Crystal	Symmetry	System	Theory	Remark	Computed VBM–CBM gap [eV]
Pb₃S₂Se(0 1 0) surface	Immm	12.0 Å film	HISS	-	2.03
NaCa₂AsO	P4/mmm	-	HSE06	-	1.72
K₃FeO₂	P4₁2₁2	-	HSE06	-	2.63
C2Cl6Br5SeTa	Cmc21	-	HSE06+D3(BJ)	-	2.85
Fr₂Nd₂MgCdPo₆	Amm2	-	r2SCANh	4f levels left out	2.03
NiBrF₂	R3̄m	-	r2SCAN+U+rVV10	-	0.00
La₂InBi	Cmcm	-	r2SCAN+rVV10	-	0.00
CsBe₂PuF₈	R32	-	HSE06	-	3.76
In₅Se₈	F4̄3m	-	HSE06	-	0.00
Mg₂Sc₂Zn	I4/mmm	-	SCAN+rVV10	-	0.00
ordered Hf₀.₅Ti₀.₅Nb₂	P1̄	-	r2SCAN	-	0.00
Co₂PtMn	Pmmm	-	PBEsol+SOC	not the ground state	0.00
Na₃Ag₅F₈	R3̄m	-	HSE06	-	1.88
HgZn₂SeTe₂	Imm2	+0.5% uniaxial strain along [010]	LDA	doubtful: the gap is so narrow that the bands may be crossed or inverted	0.02
Ca2Au3	P4/mbm	-	r2SCAN	-	0.00
Mg₂P₂Se₆	R3̄	-	GW (G₀W₀@r2SCAN)	-	3.61
Y₈SiTe₃S₃	R3̄m	-	HSE06	-	0.00
YMgCu	Pnma	-	r2SCAN	-	0.00
Sr₂Rh₄CuSb₃	P4̄m2	-	HSE06	-	0.00
Zr₃C	Immm	-	r2SCAN	-	0.00
NiTeO	P4/nmm	-	PBEsol+DMFT	-	0.00
magnesium cobalt pyrophosphate	P1̄	-	HSE06	-	4.94
BaAu2SnSe4	I222	-	HSE06	-	1.42
BaCaCdAs2	Cmc21	-	HSE06	-	1.32